compound	symmetry	functional	result
tetragonal Ga3CrV4	P4/mmm, #123	r²SCAN	volume of the unit cell 114.6 Å³; number of formula units Z 1
(OF2)(PF5)(F2)	P1	r²SCAN+rVV10	conventional cell volume (Z = 1) 156.8 Å³
orthorhombic zinc tin arsenide	Pna21, #33	GGA-PBE	conventional cell volume (16 atoms) 420.3 Å³; volume per atom 26.27 Å³
trirutile magnesium antimonate	-	GGA-PBE	unit cell volume (Z = 2) 218.9 Å³
trigonal PbRbSbCl6	P312, #149	GGA-PBEsol	volume of the unit cell 315.6 Å³; number of formula units Z 1; volume per atom 35.06 Å³
trigonal Cd3S2Se	P-3m1, #164	MACE-MPA-0+D3(BJ) (machine-learned potential)	unit-cell volume 125.4 Å³; number of atoms in the cell 6
clinoenstatite-type magnesium metagermanate	-	GGA-PBEsol	cell volume 441.3 Å³; number of formula units Z 8
GaAl4N2P3	I-4m2	DFT-LDA	volume of the conventional unit cell 307.1 Å³; number of formula units Z 2; volume per atom 15.35 Å³
tetragonal NaLaOSe	P4/nmm, #129	GGA-PBEsol	unit cell volume 165.4 Å³; number of formula units Z 2
hexagonal WCrTe4	P-6m2, #187	r²SCAN+rVV10	cell volume V (Z = 1) 158.6 Å³
orthorhombic thallium pentaphosphide	Pmc21, #26	r²SCAN	cell volume V (24 atoms) 570.5 Å³; volume per atom 23.77 Å³
tetragonal TlCs4I4Cl	I4, #79	r²SCAN+SOC	unit cell volume (Z = 2) 1069 Å³
monoclinic GeSi2O6	C2, #5	PW91	cell volume 232.9 Å³; number of atoms in the cell 18
rhombohedral AuRbICl	R3m, #160	SevenNet-0 (machine-learned potential)	unit-cell volume (hexagonal axes, 12 atoms) 622.5 Å³
orthorhombic VSbO5	P212121, #19	r²SCAN+rVV10	volume of the unit cell (28 atoms) 421.1 Å³
InGa3As4	Amm2	HSE	cell volume V 410.3 Å³; number of atoms in the cell 16; volume per atom 25.65 Å³
monoclinic In2Tl2SeS3	C2/c, #15	r²SCAN+rVV10	volume of the unit cell (64 atoms) 1789 Å³
orthorhombic GaMg2Ca5	Pbam, #55	r²SCAN	conventional cell volume (Z = 2) 515.0 Å³; volume per atom 32.19 Å³
trigonal Cu2ScCaGe2	P-3m1, #164	r²SCAN	unit cell volume (Z = 1) 109.1 Å³
V2CP MAX phase	-	GGA-PBEsol	conventional cell volume 86.17 Å³; number of formula units Z 2; volume per atom 10.77 Å³
Mg4STe3	Amm2	SevenNet-l3i5 (machine-learned potential)	cell volume 502.3 Å³; number of formula units Z 2; volume per atom 31.39 Å³
Zr3TiN4	Pm-3m	PET-OMAD-S (machine-learned potential)	unit cell volume 90.02 Å³; number of atoms in the cell 8; volume per atom 11.25 Å³
BaIn2Se4	Fddd	HSEsol	unit cell volume 6879 Å³; number of atoms in the cell 224
double perovskite strontium gallium tantalate	Fm-3m, #225	GGA-PBEsol	cell volume V (Z = 4) 490.7 Å³